Computed values

According to r²SCAN, NaNpW2O8 in I-4 has a ΔE_hull of 11 meV atom⁻¹, a cohesive energy of 6.34 eV per atom, a D_calc of 7.77 g/cm^3 and a ΔE_f with SOC of -2.639 eV per atom.

At the r2SCAN+rVV10 level, Mn4Cr6Si2Te15 in P31m shows a largest atomic magnetic moment of 4.25 μB, a volume magnetization μ_0M of 0.34 T, an unsigned degree of spin polarisation at E_F of 100 % and an energy change from FM to the most stable non-FM ordering of -20 meV per magnetic atom.

According to HSE06 + spin-orbit coupling, conduction electrons in Cd(OH)Cl in P6_3mc has a thermopower at 600 K for a doping level of 1e+18 cm⁻³ of -440 μV K⁻¹, a thermopower at 600 K for a doping level of 1e+19 cm⁻³ of -247 μV K⁻¹ and a thermopower at 600 K for a doping level of 1e+20 cm⁻³ of -88 μV K⁻¹.

According to r2SCAN shifted to the HSE06 gap + spin-orbit coupling, pyrochlore Bi2Pt2O7 has an α at 589 nm (direct transitions only) of 0.17 per μm and an ideal solar cell efficiency for a 0.5 μm thick absorber with direct absorption only of 14.1 %.

At the r2SCAN + spin-orbit coupling level, hole transport in layered perovskite Li2SrTa2O7 in I4/mmm shows a thermopower at 900 K for a doping level of 1e+18 cm⁻³ of 841 μV K⁻¹, a thermopower at 900 K for a doping level of 1e+19 cm⁻³ of 643 μV K⁻¹, a thermopower at 900 K for a doping level of 1e+20 cm⁻³ of 445 μV K⁻¹ and a thermopower at 900 K for a doping level of 1e+21 cm⁻³ of 252 μV K⁻¹.

At the r²SCAN level, NaScTe2 in P-3m1 shows a lattice parameter along the a axis of 4.218 Å, a unit-cell parameter c of 7.549 Å, a D_calc of 4.613 g/cm^3 and a mean nearest-neighbour (NN) spacing of 3.019 Å.

According to HSE06, the (010) surface of HgCdSe2 in Pmn21 (ending in half a plane of HgSe over HgSe, from the bulk band edges) has a VBM depth below vacuum of 5.93 eV.

According to r²SCAN, a (011)-oriented ε1-Cu3Ge surface has a workfunction of 4.56 eV. In experiments on Cu3Ge (Pmmn), the work function is 4.47 eV (epitaxial film on sapphire, average value, Kelvin probe force microscopy).

According to r²SCAN, Ca4MgAg in P4/mmm has a hyperbolic bandwidth of 0.00 eV and a mean imaginary dielectric constant ε₂ due to interband transitions at wavelengths of 800 to 2500 nm of 20.

At the r2SCAN+U level, La2Mo2O7 in I4_1/a shows a C16 of 0.3 GPa.

At the PET-OMat-S (machine-learned potential) level, La3NdTe4Cl4 in I4mm shows a bulk modulus K of 55 GPa.

At the GGA-PBEsol level, Zn3GaN4 in P-43m shows an average volume per atom of 11.5 Å^3/atom.

According to HSE06, VMnGa in I4mm (-0.75% uniaxial strain along [001]) has a frequency of the lowest Γ-point optical mode (negative values denote imaginary frequencies) of 198.0 cm^-1.

At the r²SCAN level, CaLa2GeN in P4/mmm shows a modulus of rigidity of 46.5 GPa, an elastic modulus (E) of 115 GPa, a Poisson ratio (ν) of 0.24, a D_calc of 5.53 g/cm^3, a modulus of hydrostatic compression of 72.8 GPa and an A_U of 0.19.

At the r²SCAN level, a neutral Ac vacancy in AcNpN3 in R-3c (Ac-rich) shows an E_form of 8.09 eV.

At the HSE06 + spin-orbit coupling level, conduction electrons in PdF4 in Fdd2 (remark: The electrons are so heavy that they may hop rather than move in bands, which the calculation assumes) shows a thermopower at 900 K for a doping level of 1e+18 cm⁻³ of -858 μV K⁻¹, a thermopower at 900 K for a doping level of 1e+19 cm⁻³ of -660 μV K⁻¹, a thermopower at 900 K for a doping level of 1e+20 cm⁻³ of -461 μV K⁻¹ and a thermopower at 900 K for a doping level of 1e+21 cm⁻³ of -260 μV K⁻¹.

At the r²SCAN level, AlB2-type TiB2 in P6/mmm shows a reflectance (589 nm) of 56.10 %, an imaginary part of the refractive index at 589 nm of 3.407, an index of refraction n for 193 nm light of 2.014 and an imaginary part of the refractive index at 193 nm of 1.893.

At the TASK level, Na3MoO4 in I-42m shows a net magnetization of 0.12 μ_B/atom.

At the WC level, BaCaAuAs in F-43m (on the lattice of BaCaAuSb) shows a calculated E_g of 0.48 eV.

At the r2SCAN+rVV10 level, Ag3AlTe4 in I-42m shows a minimum aluminum–tellurium bond distance d_min of 2.62 Å and a minimum silver–tellurium bond distance d_min of 2.73 Å.

According to HSE06, GaScIn2N4 in Cm (+1% equibiaxial strain in (100)) has a maximum distance from N to its first-shell neighbors of 2.411 Å and an out-of-plane strain ε_⊥ for the (100) orientation of -0.480 %.

At the optB88-vdW level, TaMoN in P4/nmm shows a N(E) within ~0.2 eV of E_F of 0.273 states/eV per atom.

According to r2SCAN + spin-orbit coupling, Zr2MnIr3Si4 in P-4m2 has a Zr orbital magnetic moment (spin quantization axis along c) of 0.003 μB and a Mn orbital magnetic moment (spin quantization axis along a) of 0.074 μB.

According to r2SCAN with HSE06 band edges, crystalline TaYN2/a-ZrO2 (remark: a learned potential made the glass; doubtful) has a p-type Schottky barrier of 4.127 eV.